* Li6Ni2O7 (P-1): HSE06 hybrid DFT calculated least direct gap 2.09 eV, calculated band gap with spin-orbit coupling 2.03 eV
* MgS0.625Se0.375/Hg0.375Mg0.625Se on InP(001): HSE06 + SOC electron barrier from the first layer into the second -1.254 eV, hole barrier from the first layer into the second -0.880 eV, calculated first layer's gap 3.826 eV, calculated second layer's gap 1.692 eV
* Cr(N2H5)2(SO4)2 (P-1, triclinic): r2SCAN+rVV10 bulk over shear modulus 2.36, longitudinal sound speed 5.43 km/s, transverse sound speed 2.82 km/s, mean sound speed 3.16 km/s, Debye temperature 461 K, minimum lattice thermal conductivity 1.5 W/(m K)
* CeCdZr3N6 (Cmc21): r2SCAN meta-GGA density 7.03 g/cm³, cohesive energy 6.06 eV/atom
* Pd3PtCu4 (P4/mmm): r2SCAN meta-GGA colour CIELAB (L*) 81, colour CIELAB (a*) 3, colour CIELAB (b*) 3, colour CIELAB (C*) 4
* Tl3InSb2Te2Se4 (C2/m, monoclinic): r2SCAN meta-GGA volume 30 Å³/atom
* strontium zinc silicide (SrZnSi) (P63/mmc, hexagonal), in the unit cell of BaZnSi: HSE06 hybrid DFT lowest optical phonon at the zone centre (negative if imaginary) 67.34 cm⁻¹
* C16H19OP (Pc, monoclinic): r2SCAN+rVV10 bulk modulus 12 GPa